- Ca3Au4In2 [C2/m]: DFT-r2SCAN Ca-3d N(EF) per eV per Ca atom 0.42, Au-5d N(EF) per eV per Au atom 0.073, In-5s N(EF) per eV per In atom 0.055, In-5p N(EF) per eV per In atom 0.96
- AlTeSe₄ [P2/m]: r2SCAN+rVV10 Al-3p N(EF) per eV per Al atom 0.009, Te-5s N(EF) per eV per Te atom 0.21, Te-5p N(EF) per eV per Te atom 0.042, Se-4p N(EF) per eV per Se atom 0.36